[r2SCAN+rVV10] Au4BrCl3 (Cmm2, No. 35): hole density of states mass = 1.2 m_e, effective density of valence states at 300 K = 3.4e+19 per cm³, distance to the next valence band = 0.07 eV
[r2SCAN+rVV10] Sc4ZrSb5 (Immm, No. 71): reflectance (450 nm) = 45 %, reflectance (550 nm) = 44 %, reflectance (633 nm) = 44 %, reflectance (650 nm) = 44 %
[r2SCAN] La3Ag2Al (P4/mmm): shear modulus = 20.3 GPa, Young's modulus = 54.0 GPa, Poisson ratio = 0.33, density = 6.58 g/cm³, hydrostatic bulk modulus = 52.7 GPa, universal anisotropy index = 0.97
[r2SCAN+rVV10] NbP (001) grown on AlInAs2 (100) [zincblende (110)], coincidence cell 4: shortest distance across = 2.62 Å
[r2SCAN] Li4Sc3PuS8 (R-3m): energy above hull = 21 meV/atom, cohesive energy = 4.81 eV/atom, density = 3.66 g/cm³, formation energy with spin-orbit coupling = -1.974 eV/atom
[HSE06] (001)-oriented anti-Ruddlesden–Popper Ca4Bi2O surface, top layer Ca, then Bi, from the bulk band edges: surface ionization energy = 4.00 eV
[r2SCAN+U] Ni2PdF6 (P-31m, No. 162): energy above hull = 14 meV/atom, density = 5.21 g/cm³
[r2SCAN] CuAl (Cmcm): colour CIELAB (L*) = 83, colour CIELAB (a*) = 2, colour CIELAB (b*) = 1, colour CIELAB (C*) = 2
[r2SCAN] Cs3Ag2Br (P4/mmm, No. 123) (remark: doubtful): mean electron effective mass = 0.35 m_e
[r2SCAN] Au2InBi (Pmmn, No. 59): colour CIELAB (L*) = 90, colour CIELAB (a*) = -1, colour CIELAB (b*) = 4, colour CIELAB (C*) = 5
[a learned potential] amorphous As36Sb11S53: density = 3.410 g/cm³, number density = 35.804 atoms/nm³, mean coordination = 2.482
[r2SCAN] La2MgRh4Si3 (P-4m2): mean Bader basin volume (La) = 20.4 Å³, mean Bader basin volume (Mg) = 5.7 Å³, mean Bader basin volume (Rh) = 21.9 Å³, mean Bader basin volume (Si) = 15.4 Å³
[HISS] MgZr2Rh (P4mm, No. 99), at 3 GPa: volume = 19.0 Å³/atom
[r2SCAN+rVV10 shifted to the HSE06 gap] C11H11Br2N2Sb (P2_1/m, No. 11): refractive index at long wavelengths = 1.94, electronic permittivity = 3.78, refractive index at 589 nm = 2.04, birefringence at long wavelengths = 0.484, birefringence at 589 nm = 0.588, Abbe number = 12
[HSE06] Rb2CaCd2O4 (C2/m, No. 12) (remark: doubtful: it includes the strain energy of another functional's geometry): formation energy = -1.47 eV/atom
[r2SCAN+rVV10] iodine monochloride (P2_1/c, No. 14): energy above hull = 0.0 meV/atom, cohesive energy = 1.63 eV/atom, density = 4.04 g/cm³, formation energy with spin-orbit coupling = -0.257 eV/atom; vs lab value: density 3.85 g/cm³ (298 K), formation enthalpy -8.4 kcal/mol (298 K)